Calculated properties

Compound, Space group, Theory, Result
CsCl-type PdIn, -, GGA-PBE, unit cell volume (Z = 1) 36.12 Å³; volume per atom 18.06 Å³
monoclinic K2Na3Ag3Se4, Cm, PET-OMat-S+D3(BJ) (machine-learned potential), unit cell volume (Z = 2) 638.7 Å³
orthorhombic RaAg2SiS4, I222, HSE, unit cell volume 384.4 Å³; number of formula units Z 2
wurtzite indium arsenide, -, GGA-PBEsol, unit cell volume 115.1 Å³; number of atoms in the cell 4
orthorhombic CsSrBr3 (cesium strontium bromide), Pnma, PET-OMAD-S (machine-learned potential), unit cell volume 788.6 Å³; number of atoms in the cell 20
MoAl5BC3, P3m1, r²SCAN, unit cell volume 117.7 Å³; number of formula units Z 1
orthorhombic CuSiNS, Pca2_1, r²SCAN, unit cell volume (16 atoms) 225.8 Å³
monoclinic Al8P7As, Cm, GFN1-xTB (tight binding), unit cell volume 728.2 Å³; number of formula units Z 2
monoclinic KBa2BiO, C2/m, HSE, unit cell volume (10 atoms) 314.1 Å³; volume per atom 31.41 Å³
orthorhombic AgMnF3, Pnma, r2SCAN+U, unit cell volume 269.8 Å³; number of formula units Z 4; volume per atom 13.49 Å³
TaTi2SiC4, P3m1, HSE, unit cell volume 100.3 Å³; number of atoms in the cell 8
monoclinic Ag2InGaTe2Se2, C2, r²SCAN, unit cell volume 469.1 Å³; number of formula units Z 2
chalcopyrite AgInSe2, I-42d, PET-MAD-S 1.6+D3(BJ) (machine-learned potential), unit cell volume (Z = 4) 439.7 Å³
tetragonal LaCoPdSb2, P4/nmm, MACE-MPA-0 (machine-learned potential), unit cell volume (10 atoms) 214.2 Å³
Sr4Rh3C5, C2/m, GGA-PBEsol, unit cell volume (24 atoms) 444.5 Å³
Y3Pd2In3, P-62m, r²SCAN, unit cell volume (8 atoms) 187.0 Å³